compound & symmetry & case & theory & median phonon mean free path for heat conduction [nm] & median heat-carrier speed [km/s] & median τ of heat-carrying phonons [ps] \\
\hline
AlInCu$_{2}$S$_{4}$ & I$\bar{4}$, tetragonal & temperature: 300 K & r²SCAN & 170 & 2.6 & 54 \\
Cr$_{4}$MnCuS$_{8}$ & F$\bar{4}$3m, cubic & temperature: 600 K & r²SCAN & 53 & 2.9 & 15 \\
BeZn$_{3}$Te$_{4}$ & P$\bar{4}$3m, cubic & temperature: 300 K & r²SCAN+rVV10 & 280 & 2.1 & 140 \\
Pt$_{2}$PdCaO$_{6}$ & Cmmm, orthorhombic & temperature: 300 K & r²SCAN & 170 & 3.1 & 44 \\
BiLa$_{3}$O$_{7}$ & Cmcm, orthorhombic & temperature: 300 K & r²SCAN & 43 & 2.8 & 10 \\
Pt$_{3}$V & Pm$\bar{3}$m, cubic & temperature: 600 K & r²SCAN & 5.6 & 2.0 & 3.1 \\
Th2PON & P3m1 & at 300 K & r²SCAN & 83 & 2.5 & 32 \\
gallium tantalate & Pna2$_{1}$, orthorhombic & temperature: 600 K & r²SCAN & 13 & 2.7 & 3.3 \\